DFT results

HSE06 + SOC predicts that CB electrons in orthorhombic RbLi2(NH2)3 [Cmcm] has a Seebeck coefficient (1e+18 cm⁻³ doping, 300 K) of -402 uV/K, a Seebeck coefficient (1e+19 cm⁻³ doping, 300 K) of -211 uV/K and a Seebeck coefficient (1e+20 cm⁻³ doping, 300 K) of -68 uV/K. HSE06 + SOC gives electrons in Sr2LaBiO6 [R-3] a Seebeck coefficient (1e+18 cm⁻³ doping, 300 K) of -532 uV/K, a Seebeck coefficient (1e+19 cm⁻³ doping, 300 K) of -336 uV/K, a Seebeck coefficient (1e+20 cm⁻³ doping, 300 K) of -154 uV/K and a Seebeck coefficient (1e+21 cm⁻³ doping, 300 K) of -49 uV/K. r²SCAN + SOC predicts that CB electrons in rhombohedral Mo2Sb2O11 [R-3m] has a Seebeck coefficient (1e+18 cm⁻³ doping, 300 K) of -549 uV/K, a Seebeck coefficient (1e+19 cm⁻³ doping, 300 K) of -351 uV/K, a Seebeck coefficient (1e+20 cm⁻³ doping, 300 K) of -157 uV/K and a Seebeck coefficient (1e+21 cm⁻³ doping, 300 K) of -69 uV/K. HSE06 + SOC gives holes in orthorhombic Ti3Sn7O20 [Cmmm] a Seebeck coefficient (1e+18 cm⁻³ doping, 300 K) of 543 uV/K, a Seebeck coefficient (1e+19 cm⁻³ doping, 300 K) of 346 uV/K, a Seebeck coefficient (1e+20 cm⁻³ doping, 300 K) of 161 uV/K and a Seebeck coefficient (1e+21 cm⁻³ doping, 300 K) of 53 uV/K. HSE06 + SOC gives CB electrons in monoclinic Ag3SbSe2S2 [C2] a Seebeck coefficient (1e+18 cm⁻³ doping, 300 K) of -293 uV/K, a Seebeck coefficient (1e+19 cm⁻³ doping, 300 K) of -121 uV/K and a Seebeck coefficient (1e+20 cm⁻³ doping, 300 K) of -33 uV/K. r²SCAN + SOC predicts that electrons in Ba2NbN3 [C2/c] has a Seebeck coefficient (1e+18 cm⁻³ doping, 300 K) of -520 uV/K, a Seebeck coefficient (1e+19 cm⁻³ doping, 300 K) of -324 uV/K, a Seebeck coefficient (1e+20 cm⁻³ doping, 300 K) of -141 uV/K and a Seebeck coefficient (1e+21 cm⁻³ doping, 300 K) of -37 uV/K. r²SCAN + SOC gives holes in hexagonal NaNbSe2 [P63/mmc] (remark: The undoped crystal's own electrons and holes change the coefficient by 10 μV/K or more up to 10¹⁸ per cm³ at 600 K and up to 10¹⁹ at 900 K, and the second set's often at heavier doping and lower temperature too. Those values hang on the gap, and on giving electrons and holes the same relaxation time. r2SCAN usually makes a gap too narrow. HSE06 gives these bands a gap of 0.97 eV) a Seebeck coefficient (1e+18 cm⁻³ doping, 300 K) of 452 uV/K, a Seebeck coefficient (1e+19 cm⁻³ doping, 300 K) of 258 uV/K and a Seebeck coefficient (1e+21 cm⁻³ doping, 300 K) of 48 uV/K. HSE06 + SOC predicts that CB electrons in WC-type niobium mononitride [P-6m2] has a Seebeck coefficient (1e+18 cm⁻³ doping, 300 K) of 6 uV/K, a Seebeck coefficient (1e+19 cm⁻³ doping, 300 K) of 5 uV/K, a Seebeck coefficient (1e+20 cm⁻³ doping, 300 K) of -7 uV/K and a Seebeck coefficient (1e+21 cm⁻³ doping, 300 K) of -23 uV/K. r²SCAN + SOC gives holes in orthorhombic SbN2F5 [Immm] (remark: The holes are so heavy that they may hop rather than move in bands, which the calculation assumes) a Seebeck coefficient (1e+18 cm⁻³ doping, 300 K) of 818 uV/K, a Seebeck coefficient (1e+19 cm⁻³ doping, 300 K) of 619 uV/K, a Seebeck coefficient (1e+20 cm⁻³ doping, 300 K) of 421 uV/K and a Seebeck coefficient (1e+21 cm⁻³ doping, 300 K) of 222 uV/K. HSE06 + SOC predicts that CB electrons in triclinic zirconium titanate [P1] (remark: The electrons are so heavy that they may hop rather than move in bands, which the calculation assumes) has a Seebeck coefficient (1e+18 cm⁻³ doping, 300 K) of -729 uV/K, a Seebeck coefficient (1e+19 cm⁻³ doping, 300 K) of -531 uV/K, a Seebeck coefficient (1e+20 cm⁻³ doping, 300 K) of -332 uV/K and a Seebeck coefficient (1e+21 cm⁻³ doping, 300 K) of -125 uV/K. HSE06 + SOC gives holes in monoclinic SbTeSe [C2/m] a Seebeck coefficient (1e+18 cm⁻³ doping, 300 K) of 399 uV/K, a Seebeck coefficient (1e+19 cm⁻³ doping, 300 K) of 242 uV/K, a Seebeck coefficient (1e+20 cm⁻³ doping, 300 K) of 145 uV/K and a Seebeck coefficient (1e+21 cm⁻³ doping, 300 K) of 63 uV/K. HSE06 + SOC predicts that CB electrons in tetragonal magnesium indium telluride [I-4] has a Seebeck coefficient (1e+18 cm⁻³ doping, 300 K) of -275 uV/K, a Seebeck coefficient (1e+19 cm⁻³ doping, 300 K) of -118 uV/K, a Seebeck coefficient (1e+20 cm⁻³ doping, 300 K) of -90 uV/K and a Seebeck coefficient (1e+21 cm⁻³ doping, 300 K) of -46 uV/K. HSE06 + SOC gives CB electrons in monoclinic bismuth orthoborate [P21/c] a Seebeck coefficient (1e+18 cm⁻³ doping, 300 K) of -725 uV/K, a Seebeck coefficient (1e+19 cm⁻³ doping, 300 K) of -527 uV/K, a Seebeck coefficient (1e+20 cm⁻³ doping, 300 K) of -332 uV/K and a Seebeck coefficient (1e+21 cm⁻³ doping, 300 K) of -152 uV/K. HSE06 + SOC predicts that holes in orthorhombic BaYAuTe2Se [Cmcm] has a Seebeck coefficient (1e+18 cm⁻³ doping, 300 K) of 358 uV/K, a Seebeck coefficient (1e+19 cm⁻³ doping, 300 K) of 176 uV/K, a Seebeck coefficient (1e+20 cm⁻³ doping, 300 K) of 66 uV/K and a Seebeck coefficient (1e+21 cm⁻³ doping, 300 K) of 23 uV/K. r²SCAN + SOC predicts that CB electrons in orthorhombic Bi2CuScS5 [Cmc21] (remark: The undoped crystal's own electrons and holes change the coefficient by 10 μV/K or more up to 10¹⁹ per cm³ at 900 K, and the second set's often at heavier doping and lower temperature too. Those values hang on the gap, and on giving electrons and holes the same relaxation time. r2SCAN usually makes a gap too narrow) has a Seebeck coefficient (1e+18 cm⁻³ doping, 300 K) of -476 uV/K, a Seebeck coefficient (1e+19 cm⁻³ doping, 300 K) of -286 uV/K, a Seebeck coefficient (1e+20 cm⁻³ doping, 300 K) of -149 uV/K and a Seebeck coefficient (1e+21 cm⁻³ doping, 300 K) of -45 uV/K. r²SCAN + SOC gives holes in trigonal Cu2InGaO4 [P-3m1] (remark: The undoped crystal's own electrons and holes change the coefficient by 10 μV/K or more up to 10¹⁸ per cm³ at 600 K and up to 10¹⁹ at 900 K, and the second set's often at heavier doping and lower temperature too. Those values, of which some even have their sign reversed, hang on the gap, and on giving electrons and holes the same relaxation time. r2SCAN usually makes a gap too narrow. HSE06 gives these bands a gap of 1.86 eV) a Seebeck coefficient (1e+18 cm⁻³ doping, 300 K) of 831 uV/K, a Seebeck coefficient (1e+19 cm⁻³ doping, 300 K) of 633 uV/K, a Seebeck coefficient (1e+20 cm⁻³ doping, 300 K) of 434 uV/K and a Seebeck coefficient (1e+21 cm⁻³ doping, 300 K) of 234 uV/K. r²SCAN + SOC gives holes in orthorhombic CuPtAsS2 [Cmc21] (remark: The undoped crystal's own electrons and holes change the coefficient by 10 μV/K or more up to 10²⁰ per cm³ at 300 K, up to 10²⁰ at 600 K and up to 10²¹ at 900 K, and the second set's often at heavier doping and lower temperature too. Those values, of which some even have their sign reversed, hang on the overlap, and on giving electrons and holes the same relaxation time. r2SCAN can close a real gap. HSE06 gives these bands a gap of 0.43 eV) a Seebeck coefficient (1e+18 cm⁻³ doping, 300 K) of -28 uV/K, a Seebeck coefficient (1e+19 cm⁻³ doping, 300 K) of -21 uV/K, a Seebeck coefficient (1e+20 cm⁻³ doping, 300 K) of 40 uV/K and a Seebeck coefficient (1e+21 cm⁻³ doping, 300 K) of 34 uV/K. HSE06 + SOC predicts that electrons in R-Nb2O5 [C2/m] has a Seebeck coefficient (1e+18 cm⁻³ doping, 300 K) of -463 uV/K, a Seebeck coefficient (1e+19 cm⁻³ doping, 300 K) of -269 uV/K, a Seebeck coefficient (1e+20 cm⁻³ doping, 300 K) of -104 uV/K and a Seebeck coefficient (1e+21 cm⁻³ doping, 300 K) of -40 uV/K. r²SCAN + SOC predicts that holes in orthorhombic titanium diphosphide [Pnma] (remark: The undoped crystal's own electrons and holes change the coefficient by 10 μV/K or more up to 10²¹ per cm³ at 300 K, up to 10²¹ at 600 K and up to 10²¹ at 900 K, and the second set's often at heavier doping and lower temperature too. Those values, of which some even have their sign reversed, hang on the overlap, and on giving electrons and holes the same relaxation time. r2SCAN can close a real gap) has a Seebeck coefficient (1e+18 cm⁻³ doping, 300 K) of -5 uV/K and a Seebeck coefficient (1e+19 cm⁻³ doping, 300 K) of -5 uV/K. r²SCAN + SOC predicts that holes in orthorhombic Cd2ZnSe3 [Imm2] has a Seebeck coefficient (1e+18 cm⁻³ doping, 300 K) of 480 uV/K, a Seebeck coefficient (1e+19 cm⁻³ doping, 300 K) of 291 uV/K, a Seebeck coefficient (1e+20 cm⁻³ doping, 300 K) of 136 uV/K and a Seebeck coefficient (1e+21 cm⁻³ doping, 300 K) of 49 uV/K. HSE06 + SOC predicts that holes in cubic rubidium lead trichloride has a Seebeck coefficient (1e+18 cm⁻³ doping, 300 K) of 265 uV/K, a Seebeck coefficient (1e+19 cm⁻³ doping, 300 K) of 102 uV/K and a Seebeck coefficient (1e+20 cm⁻³ doping, 300 K) of 29 uV/K. HSE06 + SOC gives holes in tetragonal BaMg2Sn2 [P4/nmm] a Seebeck coefficient (1e+21 cm⁻³ doping, 300 K) of -21 uV/K. HSE06 + SOC gives holes in CaMg2As2 [P-3m1] a Seebeck coefficient (1e+18 cm⁻³ doping, 300 K) of 396 uV/K, a Seebeck coefficient (1e+19 cm⁻³ doping, 300 K) of 212 uV/K, a Seebeck coefficient (1e+20 cm⁻³ doping, 300 K) of 91 uV/K and a Seebeck coefficient (1e+21 cm⁻³ doping, 300 K) of 38 uV/K. HSE06 + SOC predicts that holes in rhombohedral ZnHfO3 [R-3c] has a Seebeck coefficient (1e+18 cm⁻³ doping, 300 K) of 644 uV/K, a Seebeck coefficient (1e+19 cm⁻³ doping, 300 K) of 446 uV/K, a Seebeck coefficient (1e+20 cm⁻³ doping, 300 K) of 251 uV/K and a Seebeck coefficient (1e+21 cm⁻³ doping, 300 K) of 87 uV/K. HSE06 + SOC gives CB electrons in rhombohedral TlYS2 [R-3m] a Seebeck coefficient (1e+18 cm⁻³ doping, 300 K) of -590 uV/K, a Seebeck coefficient (1e+19 cm⁻³ doping, 300 K) of -392 uV/K, a Seebeck coefficient (1e+20 cm⁻³ doping, 300 K) of -201 uV/K and a Seebeck coefficient (1e+21 cm⁻³ doping, 300 K) of -58 uV/K. HSE06 + SOC predicts that CB electrons in monoclinic NaGeTaO5 [C2/c] has a Seebeck coefficient (1e+18 cm⁻³ doping, 300 K) of -458 uV/K, a Seebeck coefficient (1e+19 cm⁻³ doping, 300 K) of -265 uV/K, a Seebeck coefficient (1e+20 cm⁻³ doping, 300 K) of -104 uV/K and a Seebeck coefficient (1e+21 cm⁻³ doping, 300 K) of -44 uV/K. HSE06 + SOC gives holes in tetragonal AgZn2BO4 [I-42m] a Seebeck coefficient (1e+18 cm⁻³ doping, 300 K) of 673 uV/K, a Seebeck coefficient (1e+19 cm⁻³ doping, 300 K) of 475 uV/K, a Seebeck coefficient (1e+20 cm⁻³ doping, 300 K) of 284 uV/K and a Seebeck coefficient (1e+21 cm⁻³ doping, 300 K) of 122 uV/K. r²SCAN + SOC predicts that holes in orthorhombic Ba2MgSbAs [Cmc21] (remark: The undoped crystal's own electrons and holes change the coefficient by 10 μV/K or more up to 10¹⁸ per cm³ at 900 K, and the second set's often at heavier doping and lower temperature too. Those values hang on the gap, and on giving electrons and holes the same relaxation time. r2SCAN usually makes a gap too narrow. HSE06 gives these bands a gap of 1.24 eV) has a Seebeck coefficient (1e+18 cm⁻³ doping, 300 K) of 430 uV/K, a Seebeck coefficient (1e+19 cm⁻³ doping, 300 K) of 245 uV/K, a Seebeck coefficient (1e+20 cm⁻³ doping, 300 K) of 114 uV/K and a Seebeck coefficient (1e+21 cm⁻³ doping, 300 K) of 32 uV/K. HSE06 + SOC predicts that electrons in Sr2ZnP2 [Cmc21] has a Seebeck coefficient (1e+18 cm⁻³ doping, 300 K) of -426 uV/K, a Seebeck coefficient (1e+19 cm⁻³ doping, 300 K) of -236 uV/K, a Seebeck coefficient (1e+20 cm⁻³ doping, 300 K) of -87 uV/K and a Seebeck coefficient (1e+21 cm⁻³ doping, 300 K) of -36 uV/K. HSE06 + SOC predicts that holes in monoclinic CaVF7 [P21/m] (remark: The holes are so heavy that they may hop rather than move in bands, which the calculation assumes) has a Seebeck coefficient (1e+18 cm⁻³ doping, 300 K) of 782 uV/K, a Seebeck coefficient (1e+19 cm⁻³ doping, 300 K) of 584 uV/K, a Seebeck coefficient (1e+20 cm⁻³ doping, 300 K) of 386 uV/K and a Seebeck coefficient (1e+21 cm⁻³ doping, 300 K) of 193 uV/K. r²SCAN + SOC predicts that electrons in Fe3Al2Si4 [Cmcm] (remark: The undoped crystal's own electrons and holes change the coefficient by 10 μV/K or more up to 10²¹ per cm³ at 300 K, up to 10²¹ at 600 K and up to 10²¹ at 900 K, and the second set's often at heavier doping and lower temperature too. Those values, of which some even have their sign reversed, hang on the overlap, and on giving electrons and holes the same relaxation time) has a Seebeck coefficient (1e+18 cm⁻³ doping, 300 K) of 0 uV/K, a Seebeck coefficient (1e+19 cm⁻³ doping, 300 K) of 0 uV/K, a Seebeck coefficient (1e+20 cm⁻³ doping, 300 K) of 0 uV/K and a Seebeck coefficient (1e+21 cm⁻³ doping, 300 K) of 1 uV/K. HSE06 + SOC gives CB electrons in orthorhombic Ca5Te4S [Immm] a Seebeck coefficient (1e+18 cm⁻³ doping, 300 K) of -485 uV/K, a Seebeck coefficient (1e+19 cm⁻³ doping, 300 K) of -290 uV/K, a Seebeck coefficient (1e+20 cm⁻³ doping, 300 K) of -113 uV/K and a Seebeck coefficient (1e+21 cm⁻³ doping, 300 K) of -31 uV/K.